C8H7Cl2N3S (P-1, No. 2) was studied in r2SCAN+rVV10, where its elastic constant C45 equals -1.4 GPa, its elastic constant C46 equals -4.4 GPa and its elastic constant C56 equals 0.3 GPa. Within r2SCAN+rVV10, the Cmc2_1 Ca3Ti2O7(100)/Fm-3m HoN(100) interface is found to have a work of separation (WoS) of 0.96 J m-2, a shortest distance across the interface of 2.30 Å and an interface dipole of -1.04 eV. Ba3YRu2O9 (P-3m1, No. 164) was studied in HSE, where its calculated energy gap for one spin direction equals 3.39 eV. Within SevenNet-0 (machine-learned potential), Nb6C5P (P-31m, No. 162) is found to have a bulk elastic modulus of 229 GPa. 1L-MoSSe (Se side down) contacted by Ru(11-20) was studied in r2SCAN+rVV10, where its ideal work of separation (unrelaxed) equals 1.701 J m-2, its vertical separation d_z at the interface equals 2.166 Å, its contact work function equals 4.442 eV and its vacuum level shift on adding the 2D layer equals 0.881 eV. Within r2SCAN with HSE06 band edges, a titanium atom occupying an aluminum lattice site (Ti_Al) in Ca4Al2Si2O11 (C2, No. 5) is found to have an emission FWHM at 300 K for hole capture in charge state 0 of 0.80 eV. Tl2Ni(SeO3)2 (C2/m, No. 12) was studied in r2SCAN+U+rVV10, where its E_above_hull equals 119 meV/atom, its crystallographic density D_x equals 6.32 g/cm³ and its E_form (SOC) equals -0.863 eV/atom. Within r2SCAN+rVV10, C4H12AgCsN2O8S4 (C2/c) is found to have a cesium electric field gradient (V_zz) of 7.33 ×10²¹ V/m², a η_Q(Cs) of 0.37, a Cs NQCC (absolute value) of 0.608 MHz, a highest nuclear quadrupole resonance frequency of cesium of 0.129 MHz, a silver electric field gradient (V_zz) of -22.0 ×10²¹ V/m² and a η_Q(Ag) of 0.23. Tl3YPu2Te6 (C2/m, No. 12) was studied in r2SCAN+rVV10, where its E_above_hull equals 0.0 meV/atom, its cohesive energy of the solid equals 3.93 eV/atom, its crystallographic density D_x equals 7.72 g/cm³ and its E_form (SOC) equals -1.060 eV/atom. Within HSE, As on Si's site next to Si on C's site in 4H-SiC (P63mc) (remark: As_Si–Si_C can rearrange into a lower defect) is found to have a metastable (0/-1) charge transition level above the VBM of 3.07 eV and a metastable (0/-1) charge transition level below the CBM of 0.07 eV. Within HSE06 with spin–orbit coupling, Ga2SiTe (I-42d, No. 122) is found to have a S_undoped(900 K) of -117 uV/K. Within r²SCAN, AmCu2 (P6/mmm, No. 191) is found to have an electron occupation of the 6d subshell per americium atom of 2.2, a band center ε_6d − E_F of occupied Am states of -2.68 eV, an electron occupation of the 5f subshell per americium atom of 6.7, a band center ε_5f − E_F of occupied Am states of -0.57 eV, an electron occupation of the 3d subshell per copper atom of 9.7 and a band center ε_3d − E_F of occupied Cu states of -3.14 eV. Within r2SCAN+rVV10, RuCo5 (Cmmm, No. 65) is found to have a magnetic moment of 1.81 μ_B/atom. Within r2SCAN+rVV10, Fm-3m Al(111) on P21/c La2SiO5(100) (remark: this method failed a lab check: work of separation) is found to have a work of separation (WoS) of 1.03 J m-2. Within r²SCAN, the (10-10) surface of TaZn2 (P63/mmc) (ending in half a plane of Zn over 2 Zn and Ta2Zn) is found to have an electron work function of 4.49 eV. Within r²SCAN, CuZnSe2 (R3m, No. 160) is found to have an average atomic basin volume of copper from Bader analysis of 14.6 Å³, an average atomic basin volume of zinc from Bader analysis of 14.3 Å³ and an average atomic basin volume of selenium from Bader analysis of 28.3 Å³. Within r2SCAN+rVV10, Ba3Sb2O (Pbam, No. 55) is found to have an rms displacement of Ba along the a axis at 298 K of 0.114 Å, a b-axis RMS displacement of Ba at 298 K of 0.118 Å, a Ba c-axis RMS displacement at 298 K of 0.105 Å, an rms displacement of Sb along the a axis at 298 K of 0.113 Å, a b-axis RMS displacement of Sb at 298 K of 0.111 Å and a Sb c-axis RMS displacement at 298 K of 0.118 Å. As2O5 (P212121) was studied in r2SCAN shifted to the HSE06 gap, where its RI (long-wavelength limit) equals 1.81, its electronic dielectric constant equals 3.27, its n(589 nm) equals 1.84, its long-wavelength Δn equals 0.022, its Δn(589 nm) equals 0.022 and its ν_d equals 41. CuAl3As2Se2 (P-4m2, No. 115) was studied in HSE, where its calculated band gap equals 2.03 eV. Y3Rh2Ag (P4/mmm, No. 123) was studied in r²SCAN, where its Re(ε) at 633 nm equals -5.5 and its imaginary part of the dielectric function at 633 nm equals 9.7. TlTaO3 (P-31c, No. 163) was studied in r2SCAN+rVV10, where its average atomic basin volume of thallium from Bader analysis equals 29.1 Å³, its average atomic basin volume of tantalum from Bader analysis equals 9.1 Å³ and its average atomic basin volume of oxygen from Bader analysis equals 14.9 Å³. La2Cu3ZnGa4 (P-4m2, No. 115) was studied in r²SCAN, where its bulk elastic modulus equals 90 GPa. Within MACE-MPA-0 (machine-learned potential), TiW3CN3 (Amm2, No. 38) is found to have a bulk elastic modulus of 429 GPa. La3PtSe2 (Immm, No. 71) was studied in r2SCAN+rVV10, where its CIE 1976 lightness equals 53, its colour parameter a* equals 3, its colour coordinate b* equals -3 and its metric chroma C*_ab equals 5. Within r2SCAN+rVV10, a selenium atom occupying a tellurium lattice site (Se_Te) in SnTe (Pnma, No. 62) (x_Se = 6.25%) is found to have a calculated maximum gap around the Fermi energy of 0.375 eV and a calculated E_gap (HOMO-LUMO) of 0.375 eV. Experimentally, undoped SnTe (Fm-3m) has a band gap of 0.18 eV. Within r²SCAN, ordered Sr0.8Ca0.2F2 (I4/m, No. 87) (temperature: 300 K) is found to have a cubic-to-harmonic force ratio in percent at classical thermal displacements of 21, a 100 × τ_4ph⁻¹/τ_total⁻¹ for heat-carrying modes of 7 and a percentage of κ_lat carried by phonon coherences of 11. Within r²SCAN, SrCaMnS3 (Pnma, No. 62) is found to have a formation energy per atom of -1.95 eV/atom. GaB4P4Sb (I-4, No. 82) was studied in DFT-LDA, where its calculated direct band gap equals 1.633 eV. Within r2SCAN+U and HSE06, NiCoGeO4 (Imma, No. 74) is found to have a wavenumber ν̃ of the most intense IR line of 658 cm-1, a band strength A of the most intense IR absorption of 670 km/mol, a total infrared absorption intensity of 4086 km/mol and a highest polar LO phonon frequency of 770 cm-1. The (001) surface of ZnInGeAs3 (Cm) (ending in Zn over As) was studied in r2SCAN+rVV10, where its electron work function equals 3.78 eV. Zr2TiNi4As4 (Pm) was studied in r²SCAN, where its elastic constant C11 equals 213 GPa, its elastic constant C12 equals 99.1 GPa, its elastic constant C13 equals 99.9 GPa, its elastic constant C22 equals 230 GPa, its elastic constant C23 equals 109 GPa and its elastic constant C33 equals 255 GPa. Within HSE06 with spin–orbit coupling, PbTe2 (Pa-3, No. 205) is found to have a 300 K intrinsic carrier concentration of 5e+17 cm^-3, a 600 K intrinsic carrier concentration of 4.8e+18 cm^-3 and a 900 K intrinsic carrier concentration of 1.9e+19 cm^-3.